Calculated properties

Compound; Symmetry; System; Functional; Result
Ge2SiO6; C2/c; neutral Si vacancy, Si-rich; r²SCAN; defect formation energy 11.48 eV
SbSeS5; P1; -; r2SCAN+rVV10; "mean Bader charge (Sb) 1.15 e; mean Bader charge (Se) 0.25 e; mean Bader charge (S) -0.28 e"
Ta8N; P42/mnm; -; GGA-PBEsol; "density of states within about 0.4 eV of the Fermi level 0.792 states/eV per atom; shear modulus (Hill average) 82.58 GPa; Young's modulus (Hill average) 221.2 GPa; elastic constant C11 355.3 GPa; elastic constant C12 150.8 GPa; elastic constant C13 182.2 GPa"
KIrO3; Pn-3; -; HSE; calculated least direct gap 1.01 eV
α-cristobalite GeO2; P41212; (001) surface, ending in O over Ge; r²SCAN; surface energy 1.68 J/m2
LaZn6Ga2; P4/mmm; -; r²SCAN; "nearest neighbours (Zn–Ga) 2.53 Å; nearest neighbours (Zn–Zn) 2.69 Å; nearest neighbours (La–Ga) 3.23 Å"
Ru3PtAl4; R-3m; -; r²SCAN; mean interband ε2 from 800 to 2500 nm 16
SrAuScTe3; Pnma; -; r2SCAN+rVV10; "energy above hull 21 meV/atom; cohesive energy 4.19 eV/atom; density 6.88 g/cm³; formation energy with spin-orbit coupling -1.268 eV/atom"
HoMn2; P63/mmc; -; r²SCAN; "states at the Fermi level per eV per atom of its element (Ho 5d) 0.75; states at the Fermi level per eV per atom of its element (Mn 3d) 0.52"
Cs3GaS3; C2/m; -; r2SCAN+rVV10; "elastic constant (C44) 11.1 GPa; elastic constant (C55) 13.1 GPa; elastic constant (C66) 0.6 GPa; elastic constant (C15) -6.1 GPa; elastic constant (C25) -0.5 GPa; elastic constant (C35) 2.4 GPa"
HfSe3; P21/m; (10-1) surface, ending in Se over 2 Se; r2SCAN+rVV10; calculated gap at face 0.52 eV
Mg2HgS3; Fdd2; at 300 kelvin; r²SCAN; "lattice thermal conductivity within one 100 nm grain (a) 1.4 W/(m K); lattice thermal conductivity within one 100 nm grain (b) 1.0 W/(m K); lattice thermal conductivity within one 100 nm grain (c) 1.3 W/(m K)"